Simulation summary

Ga$_{2}$Mg$_{3}$O$_{6}$ (R3m) | r2SCAN | single-crystal elastic constant C33: 261.6 GPa | single-crystal elastic constant C44: 55.24 GPa | Voigt-Reuss-Hill Poisson ratio ν$_{VRH}$: 0.353 | longitudinal sound speed in the polycrystalline material: 7.376 km/s | polycrystalline transverse sound velocity: 3.517 km/s | Debye temperature (elastic): 528.9 K
Al2S2Te (I41md) | HSE06 | single-crystal elastic constant C33: 53.40 GPa | single-crystal elastic constant C44: 22.80 GPa | maximum zone-centre vibrational frequency of the computational cell: 482.1 cm^-1 | Voigt-Reuss-Hill Poisson ratio ν$_{VRH}$: 0.207 | longitudinal sound speed in the polycrystalline material: 4.274 km/s | polycrystalline transverse sound velocity: 2.597 km/s
CsRb3Gd4S8 (R-3m) | PBEsol | single-crystal elastic constant C33: 80.31 GPa | single-crystal elastic constant C44: 25.87 GPa | maximum site-projected spin moment: 6.928 μB | Voigt-Reuss-Hill Poisson ratio ν$_{VRH}$: 0.251 | longitudinal sound speed in the polycrystalline material: 4.070 km/s | polycrystalline transverse sound velocity: 2.346 km/s
3C-silicon carbide | vdW-DF3-opt2 | single-crystal elastic constant C33: 387 GPa | single-crystal elastic constant C44: 244 GPa | single-crystal elastic constant C66: 244 GPa [experiment: C44 256 GPa (cubic)]